V3Co2Pt3 [Pmmm] / DFT (r2SCAN) / resistivity–mean free path product along the worst axis: 16.1 ×10⁻¹⁶ Ω m²
TaZr3SnO10 [R3m] / DFT (PBEsol) / formation energy from the elements: -2.96 eV atom⁻¹
manganotantalite (manganese(II) tantalate) / r2SCAN+U / formation energy from the elements: -2.99 eV atom⁻¹
LiPtBe4 [F-43m] / DFT (r2SCAN) / reflectance at a wavelength of 450 nm: 40 % / reflectance at a wavelength of 550 nm: 36 % / reflectance at a wavelength of 633 nm: 34 % / reflectance at a wavelength of 650 nm: 35 %
K2Cu3Br5 [C2/m] / hybrid DFT (HSE06) / computed band-gap energy: 3.07 eV
film of pyrite-type RuTe2(100) on cubic SrTe(100) / r2SCAN+rVV10 / W_sep: 0.62 J m-2 / minimum distance across the interface d_min: 3.19 Å / interface dipole: 1.12 eV
Rh5PtGa4 [P4/mmm] / DFT (r2SCAN) / saturation magnetization: 0.051 T / spin polarisation at the Fermi level: -27 %
titanium(II) oxide (TiO) [Pm] / r2SCAN+U / formation energy from the elements: -2.56 eV atom⁻¹; vs measured: TiO (phase not stated): formation enthalpy -518.4 kJ/mol (298 K)
film of tetragonal MgSiAs2(001) on tetragonal ZnSnAs2(100) / r2SCAN+rVV10 / W_sep: 2.11 J m-2 / closest atomic contact across the interface: 2.36 Å / interface dipole: 0.33 eV
Mn2Pt5Zn [P4/mmm] / DFT (r2SCAN) / K_0: 207 GPa
GST-124 (GeSb2Te4) [R3m], nickel-for-germanium substitution, at the chemical potential limit most favorable to the defect / r2SCAN+rVV10 with HSE06 band edges / energy of defect formation with the Fermi level at the gap centre: 1.04 eV
TiGeRuO6 [P42nm] / DFT (r2SCAN) / ρ: 5.77 g/cm3 / E_hull (compound itself excluded from the hull): 35 meV per atom / crystal binding energy relative to isolated atoms: 5.62 eV atom⁻¹
Ba3Pt2Ag3 [Cmcm] / DFT (r2SCAN) / reflectance at a wavelength of 450 nm: 39 % / reflectance at a wavelength of 550 nm: 38 % / reflectance at a wavelength of 633 nm: 40 % / reflectance at a wavelength of 650 nm: 40 %
Hf3Mn2Co7 [R-3m] / DFT (r2SCAN) / V/N: 13.6 Å^3/atom
Ho2Cu2In [P4/mbm] / DFT (r2SCAN) / In 5p electron count per atom (filled states): 2.5 / DOS-weighted average of E − E_F over occupied In 5p states: -2.20 eV
film of monoclinic Ni3Sn4(001) on monoclinic Li3TaO4(001) / r2SCAN+rVV10 (remark: this method failed a lab check: work of separation) / W_sep: 0.62 J m-2